GGA-PBEsol predicts that the (012) surface of Sr2NiGe3 (Fmmm) (no spin) has a work function of 3.5 eV. r²SCAN gives the (001) surface of Er3FeSi3 (C2/m) (ending in ErSi over ErSi) a work function of 3.1 eV. r²SCAN predicts that Ti2Re(0001) surface (P-3m1) has a work function of 3.6 eV. r²SCAN predicts that LaCo3Ga2(0001) surface (P6/mmm) (terminated by La2Ga6 over LaCo9) has a work function of 4.0 eV. vdW-DF-cx gives Cr3Rh7(100) surface (C2/m) (13.2 Å thin film) (remark: not the ground state) a work function of 4.2 eV. r²SCAN gives the (0001) surface of Nb7Ni6 (R-3m) (ending in 3 Ni over Nb) a work function of 4.5 eV. GGA-PBEsol gives Ti2Co3Si(10-10) surface (P6_3/mmc) (4.1 Å thin film) a work function of 4.2 eV. r²SCAN predicts that ZrRhP(112) surface (Pnma) has a work function of 4.1 eV. r²SCAN gives U2RhC2(001) surface (I4/mmm) (6.2 Å thin film) (remark: doubtful: the cell isn't fully relaxed) a work function of 3.4 eV. r²SCAN gives NiCu2Al3(01-12) surface (P-3m1) (NM calculation) a work function of 4.7 eV. AM05 gives Co3Pt4Ni(100) surface (I4/mmm) (9.4 Å thin film) a work function of 4.9 eV. r²SCAN gives SrRu3O9(010) surface (P2_1/m) (terminated by half a layer of SrO3 over 3 O) a work function of 5.1 eV. r²SCAN predicts that HfZrAu(001) surface (I4mm) (terminated by Zr over Hf) has a work function of 3.8 eV. r²SCAN gives HoMgIn(10-10) surface (P-62m) (terminated by In over Ho) a work function of 4.0 eV. HSEsol gives the (110) surface of Rh4Ni (I4/m) (12.5 Å film) a work function of 4.8 eV. r²SCAN+rVV10 predicts that the (131) surface of Y6GaTe5 (C2/m) (ending in Y over Y4GaTe5) has a work function of 3.2 eV. r²SCAN predicts that the (11-24) surface of SrPd2In (P63/mmc) has a work function of 3.4 eV. vdW-DF3-opt1 gives a thin film exposing the (10-10) face of Ca2MgRh3 (approximately 10 Å thick, indexed in the unit cell of the ordered structure) a work function of 3.2 eV. LDA predicts that the (110) surface of Ba2Al (C2/m) (8.8 Å film) (remark: doubtful: a label or description may not fit the structure that was computed) has a work function of 2.4 eV. GGA-PBEsol predicts that a (0001) film of BaPb3 (about 14 Å thick, with Sb for the outermost Pb) has a work function of 3.5 eV. r²SCAN gives SrPd4As2(211) surface (P4_2/mnm) a work function of 4.0 eV. r²SCAN gives the (10-11) surface of Ba2Sr3InAl5 (P-6m2) (ending in Ba (out of BaAl) over half a plane of Sr and InAl3) a work function of 2.1 eV. r²SCAN gives the (0001) surface of Ti2W2Pt2C3 (P-3m1) a work function of 4.8 eV. HSE12s gives the (11-20) surface of SrGaSi (P-6m2) (4.2 Å film) a work function of 3.5 eV. BEEF-vdW gives Mo6Ag(010) surface (Fmmm) (11.0 Å thin film) a work function of 4.7 eV. r²SCAN gives Li2MgGa(112) surface (P4/nmm) a work function of 3.9 eV. r²SCAN predicts that Nd2PdAu2(20-1) surface (C2/m) has a work function of 2.9 eV. r²SCAN gives the (11-20) surface of Pd3Pb2Sb (P63/mmc) a work function of 4.4 eV. r²SCAN gives Fe7Al2(0001) surface (P-3m1) (terminated by half a layer of Fe over Al) a work function of 4.1 eV.